Simulation summary

crystal  space group  method  result
LiVC2O6  R-3  r2SCAN meta-GGA  volume of the conventional unit cell (hexagonal axes, 30 atoms) 275.4 Å³; volume per atom 9.179 Å³
IrBiP  P21/c  PET-OMat-S (machine-learned potential)  unit cell volume (12 atoms) 243.5 Å³
GaAlB2N4  R3m  r²SCAN-L  unit-cell volume (hexagonal axes, 24 atoms) 202.2 Å³
K-phase YSiO2N  C2/c  r2SCAN meta-GGA  conventional cell volume (120 atoms) 1559 Å³
Mg3Y3RhCuZn  P-62c  DFT (PBEsol)  conventional cell volume 373.1 Å³; number of atoms in the cell 18; volume per atom 20.73 Å³
BiTaO4  C2/c  r2SCAN meta-GGA  conventional cell volume (24 atoms) 316.3 Å³
Ti4TlIn3Sn4  Cm  DFT (PBEsol)  unit-cell volume 489.9 Å³; number of atoms in the cell 24
Zr2Si3C2Ge3  R3m  PET-OMat-S (machine-learned potential)  unit-cell volume (hexagonal axes, 30 atoms) 534.7 Å³
Ta4CoSi  I422  r2SCAN meta-GGA  volume of the unit cell (Z = 2) 188.3 Å³; volume per atom 15.69 Å³
InGaAsSb  P4mm  SevenNet-0 (machine-learned potential)  unit cell volume (4 atoms) 107.7 Å³; volume per atom 26.94 Å³
K3VO3  P213  PBE+U  volume of the unit cell 640.4 Å³; number of formula units Z 4; volume per atom 22.87 Å³
InSbSe2  R-3m  DFT (PBEsol)  unit-cell volume (hexagonal axes, 12 atoms) 313.0 Å³
Ti8Al4CN3  P-3m1  r²SCAN+rVV10  volume of the conventional unit cell (Z = 1) 210.9 Å³
Y6Ir5Al7  P63/mcm  r2SCAN meta-GGA  unit cell volume (36 atoms) 662.0 Å³
SrCo2N2  I4/mcm  vdW-DF3-opt1  volume of the unit cell 294.4 Å³; number of formula units Z 4
Fe2CuAlC  P4/mmm  PET-OMat-S (machine-learned potential)  unit cell volume (5 atoms) 54.21 Å³
La3Ir2In4  P-6  r2SCAN meta-GGA  volume of the conventional unit cell (Z = 1) 224.7 Å³
Cu6Ga  R-3m  HISS+SOC  volume of the unit cell (hexagonal axes) 257.6 Å³; number of atoms in the cell 21
Pt5Cu  Amm2  SevenNet-l3i5 (machine-learned potential)  unit cell volume (Z = 2) 182.9 Å³; volume per atom 15.24 Å³
YBiSb4O8BrCl  I4mm  SG4  cell volume (Z = 2) 504.7 Å³; volume per atom 15.77 Å³
LiLuS2  R-3m  r2SCAN meta-GGA  cell volume V (hexagonal axes, 12 atoms) 232.7 Å³
Rb2PtP2  Cmcm  DFT (PBEsol)  unit cell volume (Z = 4) 563.0 Å³
CoNbCl6  P1  r²SCAN+U+rVV10  cell volume V (8 atoms) 192.6 Å³
Ti4WO11  C2/m  HSE06 hybrid DFT  volume of the unit cell 402.2 Å³; number of atoms in the cell 32
Mn6RhSi  Fm-3m  r2SCAN meta-GGA  volume of the conventional unit cell (32 atoms) 428.5 Å³
VMnFeSi  F-43m  DFT (PBE)  volume of the unit cell 177.9 Å³; number of formula units Z 4
TiOCl  Pmmn  r²SCAN+D4  cell volume V (Z = 2) 102.7 Å³
Ni2SnSb  P-6m2  LAK  unit cell volume 71.69 Å³; number of atoms in the cell 4
NbRhCo4  F-43m  MACE-MPA-0 (machine-learned potential)  volume of the unit cell 300.6 Å³; number of formula units Z 4
Li5Al3Si2As2  I-4m2  HSE06 hybrid DFT  unit cell volume 1668 Å³; number of atoms in the cell 96
VRhSb  F-43m  HSE06 hybrid DFT  unit cell volume 224.7 Å³; number of atoms in the cell 12
Cu4Zn5  I4/mmm  DFT (PBEsol)  volume of the unit cell 225.5 Å³; number of formula units Z 2